formula  space group  case  theory  result
ordered Ga0.125Al0.875N  Cm, No. 8  N 1s photoelectron line  HSE06  BE relative to the VBM 393.92 eV
chalcopyrite zinc silicon arsenide  -  As 3d photoelectron line, reference: arsenic, in space group 166  r2SCAN  BE relative to the VBM 40.60 eV; shift in binding energy -1.10 eV; initial-state component of the XPS chemical shift -1.49 eV; screening contribution to the core-level shift 0.39 eV
ordered Sn0.75Ge0.25O2  Immm, No. 71  O 1s photoelectron line  HSE06  BE relative to the VBM 527.09 eV
CaTa2O6  Pnma  Ca 2p3/2 core level  HSE06  BE relative to the VBM 342.58 eV
Sb2Se2Te  R3m, No. 160  Sb 3d photoelectron line, reference: antimony, in space group 166  r2SCAN  BE relative to the VBM 528.69 eV; shift in binding energy 0.49 eV; initial-state component of the XPS chemical shift 0.13 eV; screening contribution to the core-level shift 0.35 eV
magnesium nitride  Ia-3, No. 206  N 1s photoelectron line, reference: TiN, in space group 225  r2SCAN  BE relative to the VBM 394.42 eV; shift in binding energy -2.75 eV; initial-state component of the XPS chemical shift -3.67 eV; screening contribution to the core-level shift 0.91 eV
marcasite-type ruthenium diarsenide  Pnnm, No. 58  Ru 3d photoelectron line, reference: ruthenium, in space group 194  r2SCAN  BE relative to the VBM 279.51 eV; shift in binding energy -0.49 eV; initial-state component of the XPS chemical shift -0.99 eV; screening contribution to the core-level shift 0.51 eV
AlWO4  C2/m  W 4f7/2 core level  r2SCAN+U  BE relative to the VBM 33.69 eV
luzonite-type In0.75Ga0.25As  P-43m, No. 215  Ga 2p3/2 photoelectron line  HSE06  BE relative to the VBM 1113.77 eV
kesterite copper zinc germanium sulfide  I-4, No. 82  Cu 2p photoelectron line, reference: copper, in space group 225  r2SCAN  BE relative to the VBM 932.34 eV; shift in binding energy -0.36 eV; initial-state component of the XPS chemical shift -1.30 eV; screening contribution to the core-level shift 0.94 eV
indium disilicate  C2/m, No. 12  O 1s photoelectron line  HSE06  BE relative to the VBM 527.08 eV
tricalcium disilicate  P21/c, No. 14  Ca 2p photoelectron line, reference: calcium, in space group 225  r2SCAN  BE relative to the VBM 344.29 eV; shift in binding energy -1.91 eV; initial-state component of the XPS chemical shift -4.94 eV; screening contribution to the core-level shift 3.03 eV
zinc-blende gallium nitride  -  Ga 2p3/2 photoelectron line  HSE06  BE relative to the VBM 1112.37 eV
bismuth copper oxyselenide  P4/nmm, No. 129  Cu 2p photoelectron line, reference: copper, in space group 225  r2SCAN  BE relative to the VBM 932.30 eV; shift in binding energy -0.40 eV; initial-state component of the XPS chemical shift -1.31 eV; screening contribution to the core-level shift 0.91 eV
Ag2S3  Fdd2, No. 43  Ag 3d5/2 photoelectron line  HSE06  BE relative to the VBM 366.18 eV
BaSrTi2O6  I4mm  O 1s core level  HSE06  BE relative to the VBM 526.39 eV